Calculations on BaCeSe4 (C2/m) with r2SCAN+rVV10 yield a formation energy of -1.8 eV per atom.

Calculations on SrNi<sub>2</sub>Al (No. 166) with r2SCAN meta-GGA yield a volume of 20 Å³ per atom.

With r2SCAN meta-GGA, we obtain for Hf<sub>2</sub>FeNi<sub>9</sub> (No. 123) an elastic constant (C11) of 297 GPa, an elastic constant (C12) of 153 GPa, an elastic constant (C13) of 156 GPa, an elastic constant (C33) of 292 GPa, an elastic constant (C44) of 126 GPa and an elastic constant (C66) of 122 GPa.

Calculations on sulvanite Cu<sub>3</sub>VS<sub>4</sub> (No. 215) with r2SCAN meta-GGA yield a bulk modulus of 47 GPa.

With PET-OMAD-S (machine-learned potential), we obtain for K<sub>4</sub>AuI<sub>2</sub>Cl (No. 10) a volume of 38 Å³ per atom.

Calculations on Ca<sub>2</sub>AgGeSi<sub>2</sub> (No. 69) with r2SCAN meta-GGA yield a shear modulus of 45.4 GPa, a Young's modulus of 111 GPa, a Poisson ratio of 0.22, a density of 4.01 g/cm³, a hydrostatic bulk modulus of 59.9 GPa and a universal anisotropy index of 0.89.

With r2SCAN meta-GGA, we obtain for CaNbO<sub>3</sub> (No. 167) a hydrostatic bulk modulus of 180 GPa.

Calculations on AsP<sub>3</sub> (No. 160) (ε<sub>biax</sub> = -0.75% in the (0001) plane) with r2SCAN+D3(BJ) yield a strain normal to the (0001) plane of 10.36 %.

With r2SCAN+rVV10 with HSE06 band edges, we obtain for a selenium antisite on the indium site (SeIn) in SrIn<sub>2</sub>Se<sub>4</sub> (No. 70) (Wyck. 32h, x/a = 0.09, y/b = 0.0, z/c = 0.95, allowed chemical potentials that minimize the defect's E<sub>f</sub>) (remark: further charges may be stable) a formation energy with Fermi level at valence band top (charge -3) of 6.99 eV.

With GGA-PBEsol, we obtain for an iron-for-manganese substitution (FeMn) in Cu3Au-type MnPt<sub>3</sub> (1/8 substitution) a spin polarisation near the Fermi level of 26.43 %, a net spin moment of the cell of 33.92 μB and a largest spin moment on one atom of 3.807 μB.

Calculations on CoCrN<sub>2</sub> (No. 115) with GGA-PBEsol yield a density of 6.03 g/cm³, an energy above competing phases of 79 meV/atom and a states at Fermi level of 0.71 per eV per atom.

With r2SCAN meta-GGA, we obtain for Ba<sub>2</sub>PtZn<sub>3</sub>(010) surface (No. 69) (outermost layer half a plane of BaZn<sub>2</sub>, subsurface BaPtZn) a surface energy of 0.7 J/m².